CaScNi2Ge2 (calcium scandium nickel germanide) (No. 164) was studied in DFT (r2SCAN), where its bulk modulus equals 88 GPa.
Within HSE06+SOC, electrons in Cd4Te3Se (Pmm2) is found to have a Seebeck coefficient at 300 K (doping 1e+18 per cm³) of -205 μV/K and a Seebeck coefficient at 300 K (doping 1e+19 per cm³) of -68 μV/K.
Within DFT (r2SCAN), Rb3(CO3)F (No. 167) is found to have a nearest neighbours (C–O) of 1.30 Å and a nearest neighbours (Rb–F) of 2.72 Å.
Within r2SCAN+U, GaCrO3 (gallium chromium oxide) (No. 15) is found to have a largest spin moment within a sphere of 2.44 μB.
Within r2SCAN+rVV10, InAl2Sb3 (indium aluminum antimonide) (No. 36) is found to have a volume of 30.8 Å³ per atom.
single-layer GaSe/PtTe2 was studied in r2SCAN+rVV10, where its unrelaxed work of separation equals 0.226 J/m², its spacing equals 3.62 Å, its work function of the contact equals 4.42 eV and its change of vacuum level on adding the sheet equals -0.0876 eV.
Rb2KRuF6 (rubidium potassium ruthenium fluoride) (No. 12) was studied in hybrid DFT (HSE06), where its sizes of the largest moments within atomic spheres (Ru) equals 0.65 μB.
Within DFT (r2SCAN), quadruple perovskite GdCu3Fe4O12 is found to have a mean spins with what they induce (Gd) of 6.98 μB and a mean spins with what they induce (Fe) of 4.65 μB.
Experiment gives Cu3Se2 (umangite, tetragonal, P-421m) at ambient pressure a density of 6.604 g/cm³ (298 K, natural mineral). Within DFT (r2SCAN), Cu3Se2 (copper selenide) (No. 155) (at p = 4 GPa) is found to have a lattice constant a of 6.179 Å, a lattice constant c of 7.281 Å, a density of 7.213 g/cm³, a mean distance to the nearest neighbour of 2.426 Å, a shortest distance from Cu to its first shell of neighbours of 2.426 Å and a longest distance from Cu to its first shell of neighbours of 2.610 Å.
intermetallic YCdZn (No. 189) was studied in DFT (r2SCAN), where its absorption of a small sphere in water (400 to 700 nm) equals 19 μm²/μm³ and its absorption of a small sphere in water (700 to 1350 nm) equals 5.8 μm²/μm³.
Mg3BeSe4 (magnesium beryllium selenide) (No. 215) was studied in SOGGA, where its hole mass (harmonic mean over directions) equals 0.510 m_e, its shear modulus (Hill average) equals 19.26 GPa, its Young's modulus (Hill average) equals 51.76 GPa, its highest zone-centre vibration of the computed cell equals 450.9 cm⁻¹, its energy of mixing from MgSe and BeSe in the F-43m structure equals 42.15 meV/atom and its Poisson's ratio (Hill average) equals 0.344.
glassy Ge42Sb19Se39 was studied in r2SCAN with HSE06's shift (remark: a learned potential made the glass), where its refractive index at 1550 nm equals 4.164.
CrPt2Cu (P4/mmm) was studied in DFT (PBEsol), where its density of states within about 0.4 eV of the Fermi level equals 0.572 states/eV per atom, its shear modulus (Hill average) equals 118.8 GPa, its Young's modulus (Hill average) equals 304.2 GPa, its highest zone-centre vibration of the computed cell equals 302.0 cm⁻¹, its largest spin moment on one atom equals 2.007 μB and its Poisson's ratio (Hill average) equals 0.280.
NaCuIn2Se4 (sodium copper indium selenide) (No. 39) was studied in SevenNet-0+D3(BJ) (machine-learned potential), where its volume equals 27.3 Å³ per atom.
A tantalum dopant on a zirconium site (Ta(Zr)) in Hf3ZrS7Te (No. 156) (1/4 substitution) was studied in rVV10, where its substitution energy equals 1.70 eV.
Within r2SCAN+rVV10, P6422 TaSi2(10-10) on I4/mmm CaO2(001) (remark: this method failed a lab check: work of separation) is found to have a work of separation of 6.67 J/m².
Within DFT (r2SCAN), Y8SiAs4S3 (No. 166) is found to have a field gradient Vzz (Si) of -0.25 ×10²¹ V/m², a field gradient's asymmetry (Si) of 0.00, a field gradient Vzz (S) of 1.36 ×10²¹ V/m², a field gradient's asymmetry (S) of 0.04, a quadrupole coupling size (S) of 2.29 MHz and a highest NQR line (S) of 1.14 MHz.
Zr2RuOs (Fm-3m) was studied in DFT (r2SCAN), where its magnetic moment equals 0.00 μB per atom.
K2FeGe3Se8 (P21) was studied in B3LYP (remark: it relaxed far from the starting structure), where its spin moment of Fe equals 3.46 μB.
Within PET-OMAD-S (machine-learned potential), MgRh2Si (Fm-3m) is found to have a longitudinal speed of sound in a polycrystal of 6.047 km/s, a transverse speed of sound in a polycrystal of 3.154 km/s and an elastic Debye temperature of 445.8 K.
Within DFT (r2SCAN), a neutral Ca vacancy in CaPtSi (P21/c) (Ca-rich) is found to have a formation energy of 2.89 eV.
Within r2SCAN+rVV10, against HSE06's band edges, interstitial H in 2H-SnS2 (P-3m1) is found to have a defect's deepest level, from the nearer band edge of 0.36 eV, a defect's donor level, below the conduction-band bottom of 0.36 eV and a formation energy of interstitial H⁺ at the valence-band top of -0.46 eV.
Within DFT (r2SCAN), GePoO4 (No. 141) is found to have a volume of 13.3 Å³ per atom.
In2AlN3 (indium aluminum nitride) (No. 164) (at p = 6 GPa) was studied in DFT (r2SCAN), where its lowest optical phonon at the zone centre (negative if imaginary) equals 122.1 cm⁻¹, its mean lattice thermal conductivity at 300 K equals 11.81 W/(m K), its lattice thermal conductivity across the c axis at 300 K equals 11.31 W/(m K), its lattice thermal conductivity along the c axis at 300 K equals 12.82 W/(m K) and its mean lattice thermal conductivity at 300 K with a single isotope of each element equals 11.82 W/(m K).
SrCa8Bi6 (R-3) was studied in r2SCAN+rVV10 and r2SCAN, where its strongest infrared line equals 171 cm-1, its strongest infrared line's intensity equals 1059 km/mol, its total infrared intensity equals 3116 km/mol and its highest polar longitudinal frequency equals 202 cm-1.
Sr4NiPtCu2P4 (No. 44) was studied in SCAN (remark: doubtful: it includes the strain energy of another functional's geometry), where its formation energy equals -1.03 eV per atom.
In experiments on SiP (Cmc21), the density is 2.4 g/cm³ (powder). Within r2SCAN+rVV10, SiP (No. 164) is found to have an energy above hull of 8 meV/atom, a cohesive energy of 4.35 eV/atom and a density of 2.36 g/cm³.
Pt2InGe2 (platinum indium germanide) (No. 12) was studied in DFT (r2SCAN), where its permittivity at 633 nm (ε1) equals 7.1 and its permittivity at 633 nm (ε2) equals 25.
Within DFT (r2SCAN), intermetallic ZrRu5Al4 (No. 123) is found to have a plasma frequency of 5.66 eV, a rms Fermi velocity of 4.68 ×10⁵ m/s, a resistivity times mean free path of 8.97 ×10⁻¹⁶ Ω m², a lowest plasma frequency of 4.16 eV, a highest plasma frequency of 6.28 eV and a resistivity times mean free path along best axis of 7.42 ×10⁻¹⁶ Ω m².
B2AsP (Cmmm) was studied in DFT (r2SCAN), where its density equals 3.97 g/cm³, its energy above competing phases equals 162 meV/atom and its cohesive energy equals 4.80 eV/atom.
Within DFT (r2SCAN), intermetallic Ca8Cu2Au (No. 8) is found to have a formation energy of -0.13 eV per atom.
C12H15ClN4O3 (No. 2) was studied in r2SCAN+rVV10, where its mean Bader charge (C) equals 0.39 e, its mean Bader charge (H) equals 0.27 e, its mean Bader charge (O) equals -1.23 e, its mean Bader charge (N) equals -1.06 e and its mean Bader charge (Cl) equals -0.75 e.